| Formula | Symmetry | Theory | Remark | Result | lab value |
|---|---|---|---|---|---|
| Na2UF8 | I4/mmm | HSE06 | - | electronic contribution to the dielectric constant 2.20; index of refraction (n) 1.48; birefringence Δn 0.023; below-gap reflectance 0.038; electronic polarizability 10.8 Å³ per formula unit | - |
| hexagonal Gd2O3 | P-3m1 | HSE06, on the structure from r²SCAN | - | electronic contribution to the dielectric constant 4.14 | Gd2O3 (Ia-3): electronic permittivity 4.4 (square of refractive index) |
| α-PbBiVO5 | - | HSE06 | - | electronic contribution to the dielectric constant 4.59; index of refraction (n) 2.14; birefringence Δn 0.115; below-gap reflectance 0.132; electronic polarizability 16.8 Å³ per formula unit | - |
| alpha-KB3H8 | - | HSE06 | - | electronic contribution to the dielectric constant 2.47; index of refraction (n) 1.57; birefringence Δn 0.076; below-gap reflectance 0.049; electronic polarizability 9.24 Å³ per formula unit | - |
| Na4SnO4 | P-1 | HSE06 | - | electronic contribution to the dielectric constant 2.64; index of refraction (n) 1.62; birefringence Δn 0.029; below-gap reflectance 0.057; electronic polarizability 11.3 Å³ per formula unit | - |
| Bi4O7 | P-1 | r2SCAN | - | electronic contribution to the dielectric constant 6.09; ionic dielectric constant 29.4; index of refraction (n) 2.47; birefringence Δn 0.147; below-gap reflectance 0.179; electronic polarizability 25.8 Å³ per formula unit | - |
| GdCu3Fe4O12 | Im-3 | r²SCAN+U and HSE06 | - | electronic contribution to the dielectric constant 7.74; ionic dielectric constant 17.0; index of refraction (n) 2.78; birefringence Δn 0.000; below-gap reflectance 0.222; electronic polarizability 33.2 Å³ per formula unit | - |
| alpha'-Sr2SiO4 | - | r2SCAN | has imaginary modes | electronic contribution to the dielectric constant 3.10; index of refraction (n) 1.76; birefringence Δn 0.038; below-gap reflectance 0.076; electronic polarizability 9.56 Å³ per formula unit; highest polar longitudinal optical phonon frequency 1033 1/cm | refractive index 1.732 (orthorhombic, at 589 nm, middle principal value) |
| TlC3H2S | P-1 | HSE06 | - | electronic contribution to the dielectric constant 5.26; index of refraction (n) 2.29; birefringence Δn 0.271; below-gap reflectance 0.154; electronic polarizability 14.6 Å³ per formula unit | - |
| α-Zn2V2O7 | C2/c | HSE06 | - | electronic contribution to the dielectric constant 3.80; index of refraction (n) 1.95; birefringence Δn 0.047; below-gap reflectance 0.104; electronic polarizability 16.7 Å³ per formula unit | - |
| ordered Sc0.25Ga0.75N | Cm | r2SCAN | - | electronic contribution to the dielectric constant 5.77; frequency of the lowest-lying optic mode at the zone centre 140 1/cm; highest phonon frequency at Γ with the non-analytical term correction 739 1/cm; average frequency ω_avg of the polar lattice vibrations 518 1/cm | - |
| CaMg2WN4 | Pmn21 | HSE06 | - | electronic contribution to the dielectric constant 4.48; index of refraction (n) 2.12; birefringence Δn 0.051; below-gap reflectance 0.128; electronic polarizability 14.4 Å³ per formula unit | - |